[GGA-PBEsol] Hg3O8Sr4Zn (R-3m, #166): unit cell volume (hexagonal axes) = 947.4 Å³, number of atoms in the cell = 48, volume per atom = 19.74 Å³
[r2SCAN meta-GGA] Ga2Ir3Mn (P4/mmm, #123): cell volume V (6 atoms) = 83.52 Å³
[r2SCAN meta-GGA] YbHf2Zr2N4 (C2/m): unit cell volume = 243.5 Å³, number of formula units Z = 2, volume per atom = 13.53 Å³
[HSE03] beta-WB (Cmcm): volume of the unit cell (Z = 4) = 82.31 Å³
[r2SCAN meta-GGA] GaMo4Se8 (R3m, #160): cell volume (hexagonal axes) = 808.1 Å³, number of formula units Z = 3
[MACE-MPA-0 (machine-learned potential)] N2NaNb (R-3m, #166): cell volume V (hexagonal axes, Z = 3) = 148.3 Å³
[MS2] CIn2S (I-42d, #122): cell volume = 330.0 Å³, number of atoms in the cell = 16, volume per atom = 20.62 Å³
[r2SCAN+U] F4LiNi (P2_1/c, #14): unit cell volume (12 atoms) = 121.4 Å³
[GGA-PBEsol] BSc3Sn (Pm-3m, #221): unit cell volume (5 atoms) = 97.35 Å³
[SevenNet-0 (machine-learned potential)] LiO6OsSc2 (P2_1/c, #14): unit cell volume = 220.5 Å³, number of formula units Z = 2
[r2SCAN meta-GGA] NZP-type CaHf4O24P6: unit cell volume (hexagonal axes) = 1514 Å³, number of formula units Z = 3
[r2SCAN+rVV10] C11H8N2OPbS (P-1): unit cell volume (Z = 2) = 537.6 Å³
[HSE06 hybrid DFT] BaSnN2 (I-42d): volume of the conventional unit cell = 294.6 Å³, number of formula units Z = 4
[GGA-PBEsol] In3Ir2Mg3Pt (P-62m, #189): unit cell volume = 156.9 Å³, number of atoms in the cell = 9
[r2SCAN+rVV10] AlGa3Sb4 (P-43m, #215): cell volume V = 229.4 Å³, number of formula units Z = 1, volume per atom = 28.68 Å³
[SOGGA] B2Ba2CdO6 (R-3m, #166): unit cell volume (hexagonal axes) = 437.6 Å³, number of formula units Z = 3
[r2SCAN meta-GGA] I6Sr2Zn (P-1, #2): conventional cell volume = 819.0 Å³, number of atoms in the cell = 18
[r2SCAN meta-GGA] CuMgZr4 (P4/mmm, #123): cell volume = 127.7 Å³, number of atoms in the cell = 6
[MEAM (force field)] FeMnNi2 (Pmmm, #47) (remark: not the ground state): conventional cell volume (Z = 1) = 46.40 Å³
[PET-OMat-S (machine-learned potential)] Ge2Pt3SiTi3 (P3m1, #156): unit cell volume (9 atoms) = 158.6 Å³
[GGA-PBEsol] ZnIn2GeN4 (I-42m): volume of the unit cell = 213.0 Å³, number of atoms in the cell = 16
[r2SCAN+rVV10] C13H10CdCl2N6 (P-1, #2): unit cell volume = 718.7 Å³, number of atoms in the cell = 64
[GGA-PBE] Al3O6Sc (Cm, #8): volume of the unit cell (Z = 2) = 198.6 Å³
[PET-OMAD-S (machine-learned potential)] Au4RhY5 (P4/mmm, #123): conventional cell volume = 217.0 Å³, number of formula units Z = 1, volume per atom = 21.70 Å³
[PET-OMat-S (machine-learned potential)] In4GaPAs4 (Cm): volume of the conventional unit cell (20 atoms) = 557.3 Å³
[PET-OMat-S (machine-learned potential)] Al2As3Ga2N (Cm, #8): conventional cell volume = 321.7 Å³, number of atoms in the cell = 16, volume per atom = 20.10 Å³
[SevenNet-0+D3(BJ) (machine-learned potential)] Cs2F6Re (P-3m1, #164): volume of the unit cell (Z = 1) = 171.8 Å³
[r2SCAN+D4] GeTe (P6_3/mmc, #194): unit cell volume = 107.6 Å³, number of formula units Z = 2, volume per atom = 26.90 Å³
[r2SCAN+D4] IP2SeZr3 (R3m, #160): volume of the conventional unit cell (hexagonal axes) = 478.2 Å³, number of atoms in the cell = 21, volume per atom = 22.77 Å³
[r2SCAN+rVV10] Bi3I6Te2Tl (Pc, #7): volume of the conventional unit cell = 976.3 Å³, number of atoms in the cell = 24
[SG4] BeS4Zn3 (I-42m, #121): volume of the unit cell (16 atoms) = 284.2 Å³, volume per atom = 17.76 Å³
[Stillinger-Weber (force field)] S2SeTeZn4 (Cm, #8): cell volume V = 366.5 Å³, number of atoms in the cell = 16